Computed values

formula	space group	case	measured	theory	remark	result
YPt₇P₂	I4/mmm	-	-	r²SCAN	-	computed band gap 0.00 eV
GaAlF₆	R-3	-	-	r²SCAN	-	bulk over shear modulus 0.75; longitudinal sound speed 5.59 km/s; transverse sound speed 3.87 km/s; mean sound speed 4.21 km/s; Debye temperature 562 K; minimum lattice thermal conductivity 1.5 W/(m K)
PdC₁₀N₂H₈Br₂Cl₂	P-1	-	-	r2SCAN+rVV10 shifted to the HSE06 gap	-	onset of direct absorption at 1 per μm 4.42 eV; computed onset above band gap 0.29 eV; onset of direct absorption at 10 per μm 4.73 eV; direct absorption at 589 nm 0.00 per μm; efficiency of an ideal solar cell 0.5 μm thick by direct absorption 0.0 %
HfMoO₅	P2₁/c	-	-	HSE06+D3	-	net magnetic moment 0.00 μB per atom
In₂(N₂H₆)F₈·2H₂O	P-1	-	-	HSE06	-	computed band gap 7.20 eV
cubic CdTe(111)A/hexagonal MoTe₂(0001) interface, lattice match 2	-	-	the interface of MoTe2 with CdTe (zincblende): valence band offset = 0.03 eV (MoTe2's edge is the higher, textured CdTe(111) film on MoTe2(0001), photoemission)	r2SCAN+rVV10 with HSE06 band edges	-	valence offset (film less substrate) 0.297 eV; conduction offset (film less substrate) 0.380 eV
BaIr₂Si₂	P2₁/c	neutral Ba vacancy defect (v_Ba), Ba-rich growth conditions	-	r²SCAN	-	unrelaxed formation energy 3.92 eV; change of net moment 0.0 μB
La₄NS₃	Cmmm	-	-	r²SCAN	-	elastic constant (C11) 151 GPa; elastic constant (C12) 36.4 GPa; elastic constant (C13) 83.5 GPa; elastic constant (C22) 200 GPa; elastic constant (C23) 34.7 GPa; elastic constant (C33) 151 GPa
RbNaTcBr₆	P-31c	-	-	HSE06	-	computed band gap 2.97 eV
Rb₂YGaSi₄O₁₂	C2/c	-	-	r²SCAN	-	mean Bader basin volume (Rb) 26.6 Å³; mean Bader basin volume (Y) 12.7 Å³; mean Bader basin volume (Ga) 8.6 Å³; mean Bader basin volume (Si) 2.8 Å³; mean Bader basin volume (O) 17.5 Å³
orthorhombic As₂O₅	-	-	cohesive energy = 4.0329 eV per atom (0 K); As2O5 (phase not stated): density = 4.32 g/cm³ (amorphous powder)	r²SCAN	-	energy above hull 0.0 meV/atom; cohesive energy 4.06 eV/atom; density 4.46 g/cm³
C₂₄H₂₆N₄Ni₂O₁₆	P-1	-	-	r2SCAN+rVV10	-	elastic constant (C45) -5.5 GPa; elastic constant (C46) 3.6 GPa; elastic constant (C56) -5.9 GPa
Sc₆RhSn₂	P-62m	-	-	r²SCAN	-	unscreened plasma energy of free electrons 2.80 eV; least unscreened plasma energy over polarisations 1.50 eV; lowest plasmon 13.99 eV; sunlight absorbed by an opaque piece 49 %; daylight through a 10 nm film 33 %; width of hyperbolic range 0.00 eV
Ge7S2Te5	Cm	As substituting for Te (site 3 of 5), 1 in 15	-	r²SCAN	-	substitution energy 0.56 eV
YSeS	Immm	-	-	r2SCAN with spin–orbit coupling	The undoped crystal's own electrons and holes change the coefficient by 10 μV/K or more up to 10¹⁸ per cm³ at 600 K and up to 10²⁰ at 900 K, and the second set's often at heavier doping and lower temperature too. Those values, of which some even have their sign reversed, hang on the gap, and on giving electrons and holes the same relaxation time. r2SCAN usually makes a gap too narrow. HSE06 gives these bands a gap of 1.24 eV	undoped carriers of each sign (600 K) 3.1e+17 per cm³; undoped carriers of each sign (900 K) 5e+18 per cm³
Sr2CuO2Cl	R-3m	-	-	r²SCAN	-	formation energy -2.38 eV per atom
BaSr₂Bi₂	P-3m1	p-type transport	-	HSE06 with spin–orbit coupling	-	Seebeck coefficient at 900 K (doping 1e+18 per cm³) 592 μV/K; Seebeck coefficient at 900 K (doping 1e+19 per cm³) 458 μV/K; Seebeck coefficient at 900 K (doping 1e+20 per cm³) 270 μV/K; Seebeck coefficient at 900 K (doping 1e+21 per cm³) 120 μV/K
BaTa₂O₆ (010) surface	Pbam	terminated by half a layer of Ba over O	-	r²SCAN	-	surface energy 0.91 J/m²
BaLa₂S₄	I-42d	-	-	r²SCAN	-	refractive indices for light polarised (across c) 2.573; refractive indices for light polarised (along c) 2.546
Ba3Zr2O7	I4/mmm	-	-	r²SCAN	-	mean electron effective mass 0.57 electron masses
MnFeSi	Cm	-	-	v2-sregTM	-	computed band gap 0.32 eV
Sc(TeO₃)F	Pnna	T = 600 K	-	r²SCAN	-	median free path (heat carriers) 3.0 nm; median speed (heat carriers) 2.2 km/s; median lifetime (heat carriers) 1.5 ps
monoclinic Pt₅Se₄(001)/fcc Au(111), lattice match 2	-	-	-	r2SCAN+rVV10	-	work of separation 1.39 J/m²; shortest distance across 2.63 Å; contact potential -0.0301 eV
CsTlI2	R3m	-	-	r²SCAN	-	density 4.839 g/cm³; mean distance to the nearest neighbour 3.635 Å; lattice constant a 5.130 Å; lattice constant c 26.70 Å; mean distance from the Cs site to its 6 nearest neighbours 3.850 Å